Simulation summary

Formula & Symmetry & System & experiment & Theory & Remark & Computed energy gap [eV] \\
\hline
NaAg2SbCl8 & P-1 & - & - & r2SCAN+rVV10 & - & 0.83 \\
orthorhombic Al₂GaAs₃ & No. 21 & - & - & B3PW91 & - & 2.41 \\
inverse spinel NFO & No. 74 & - & - & HSE06 & - & 2.59 \\
rhombohedral Ni₃Mg₂Si & No. 166 & -2% uniaxial strain along [0001] & - & PBEsol & - & 0.00 \\
Mn2Ag5Ga & Pbam & - & - & HSE06 & not the ground state & 0.00 \\
rhombohedral CoSnB₂O₆ & No. 148 & - & - & HSE06 & - & 4.47 \\
LiPt2 & Fd-3m & - & - & r2SCAN & - & 0.00 \\
orthorhombic Cd₂Mg₂Cs₄Sb₃As & No. 42 & at 1 GPa & - & MS-B86bl & - & 0.46 \\
triclinic CaBa₃As₂F₂ & No. 2 & - & - & HSE06+D3 & - & 2.29 \\
tetragonal AlSc₄Mg₃ & No. 123 & - & - & HSE06 & - & 0.00 \\
monoclinic VBaO₃ & No. 11 & - & - & HSE06 & - & 2.38 \\
tetragonal KCs₃S₂ & No. 115 & - & - & MS2 & - & 2.29 \\
rhombohedral UTm₃Tl₃S₈ & No. 166 & - & - & r2SCAN+rVV10 & 4f levels left out & 0.77 \\
monoclinic WO3 & P21/c & - & band gap = 2.7 eV (n-type) & revTPSS & - & 1.32 \\
B7AsO12 & P213 & - & - & HSE06 & - & 6.73 \\
orthorhombic Mn₂CaO₄ & No. 62 & - & - & HSE06 & - & 1.64 \\